Calculated properties

Formula; Symmetry; System; Functional; Remark; Result
calcium yttrium aluminate; No. 107; conduction electrons; HSE06+SOC; -; "Seebeck coefficient at 300 K and a carrier concentration of 1e+18 cm⁻³ -425 μV K⁻¹; Seebeck coefficient at 300 K and a carrier concentration of 1e+19 cm⁻³ -232 μV K⁻¹; Seebeck coefficient at 300 K and a carrier concentration of 1e+20 cm⁻³ -78 μV K⁻¹"
Zr3Au4Ga2; No. 12; -; r2SCAN meta-GGA; -; DOS(E_F) (with SOC) 0.41 per eV per atom
Nb12VAl3; No. 47; -; r2SCAN meta-GGA; -; "closest Nb–Nb contact distance 2.53 Å; shortest Nb–V distance 2.86 Å; shortest Nb–Al distance 2.89 Å"
CdMo6Se8; R-3; -; r2SCAN meta-GGA; -; "ε_2 at 3 eV excluding the intraband (Drude) term 15; ε_2 at 5 eV excluding the intraband (Drude) term 12"
V2IrPd3; No. 25; -; r2SCAN meta-GGA; -; "number of electrons in occupied 3d states per V atom 3.8; centroid of the occupied V 3d PDOS (E_F = 0) -1.90 eV; number of electrons in occupied 5d states per Ir atom 8.0; centroid of the occupied Ir 5d PDOS (E_F = 0) -3.09 eV; number of electrons in occupied 4d states per Pd atom 9.2; centroid of the occupied Pd 4d PDOS (E_F = 0) -3.38 eV"
cubic SrZrO3; Pm-3m; electrons; r2SCAN+SOC; -; "highest power factor normalised by the relaxation time at 300 K 12 ×10¹⁰ W/(m K² s); highest power factor normalised by the relaxation time at 600 K 39 ×10¹⁰ W/(m K² s); highest power factor normalised by the relaxation time at 900 K 75 ×10¹⁰ W/(m K² s)"
ScZrSn; No. 129; -; r2SCAN meta-GGA; -; ΔE_f -0.62 eV/atom
Ni2Rh; No. 11; -; r2SCAN meta-GGA; -; "number of electrons in occupied 3d states per Ni atom 8.7; centroid of the occupied Ni 3d PDOS (E_F = 0) -2.28 eV; number of electrons in occupied 4d states per Rh atom 8.3; centroid of the occupied Rh 4d PDOS (E_F = 0) -3.10 eV"
LaPtGa; No. 194; -; r2SCAN meta-GGA; -; average volume per atom 22.8 Å³/atom
VCu3; No. 194; -; PBEsol+SOC; not the ground state; magnetic moment 0.44 Bohr magnetons per atom
Ba3Sr2CaO6; C2/m; -; r2SCAN meta-GGA; -; "root-mean-square displacement of Ba along one axis at 0 K 0.038 Å; root-mean-square displacement of Sr along one axis at 0 K 0.040 Å; root-mean-square displacement of Ca along one axis at 0 K 0.051 Å; root-mean-square displacement of O along one axis at 0 K 0.067 Å"
K2ZnO2; No. 72; -; r2SCAN meta-GGA; -; "shortest Zn–O distance 2.01 Å; shortest K–O distance 2.64 Å"